Q: What does DFT-LDA give for Sb$_2$Se$_3$ (C2/m)?
A: The cell volume V (20 atoms) is 511.8 Å³ and the volume per atom is 25.59 Å³.

Q: What does MS2 give for MgZnSSe (P3m1)?
A: The unit cell volume (4 atoms) is 91.01 Å³.

Q: What does DFT (r2SCAN) give for SrRu$_2$Ge$_2$ (I4/mmm)?
A: The unit cell volume (10 atoms) is 192.8 Å³ and the volume per atom is 19.28 Å³.

Task: estimate the DFT (r2SCAN) result for Ca5Zn4Al (P4/mmm).
Answer: cell volume V 246.5 Å³ and number of formula units Z 1

Q: What does DFT (PBEsol) give for Ni4GeSi (P-6)?
A: The cell volume is 200.5 Å³ and the number of formula units Z is 3.

Q: What does DFT (r2SCAN) give for Heusler MgNi$_2$Sb?
A: The unit cell volume (Z = 4) is 228.2 Å³ and the volume per atom is 14.26 Å³.

Task: estimate the PBE+U result for LiTlCr$_4$O$_9$ (C2/m).
Answer: volume of the conventional unit cell (60 atoms) 782.4 Å³

Task: estimate the DFT (r2SCAN) result for PbSn$_2$HgTe$_4$ (Pmmm).
Answer: unit cell volume 255.2 Å³, number of atoms in the cell 8 and volume per atom 31.89 Å³

Q: What does MACE-MPA-0 (machine-learned potential) give for BiSb3V4O16 (P2)?
A: The unit cell volume (Z = 1) is 333.6 Å³ and the volume per atom is 13.90 Å³.

Task: estimate the PET-MAD-S 1.6 (machine-learned potential) result for HfSiSe (P4/nmm).
Answer: cell volume V 110.7 Å³ and number of formula units Z 2

Task: estimate the r2SCAN+U result for TlNpSnBr$_6$ (P$\bar{3}$1c).
Answer: conventional cell volume (18 atoms) 707.6 Å³

Q: What does HSE12s give for Na$_2$SiN$_2$ (C2/m)?
A: The unit cell volume (10 atoms) is 155.8 Å³ and the volume per atom is 15.58 Å³.

Task: estimate the r2SCAN+rVV10 result for Sb$_2$Te$_2$S (Pnma).
Answer: unit cell volume 599.8 Å³ and number of atoms in the cell 20

Q: What does DFT (PBEsol) give for Sn$_2$TeS (P4/mmm)?
A: The volume of the unit cell (4 atoms) is 110.9 Å³.

Task: estimate the MACE-MPA-0 (machine-learned potential) result for Mg2PbGeAs4 (I-4).
Answer: cell volume (16 atoms) 448.1 Å³ and volume per atom 28.00 Å³

Task: estimate the hybrid DFT (HSE06) result for In$_2$Ga$_2$AlSb$_5$ (I$\bar{4}$m2).
Answer: conventional cell volume 627.5 Å³ and number of formula units Z 2